Calculated properties

compound; symmetry; functional; linear specific heat coefficient γ [mJ/(mol K²)]
MoCo5; P-62m; PBEsol+DMFT; 45.906
TaRh; P2/m; PBEsol+DMFT; 5.114
ScLaRu₂Sn₂; P4mm; PBEsol+DMFT; 9.000
Ta₂NbPt; P4/mmm; PBEsol+DMFT; 9.060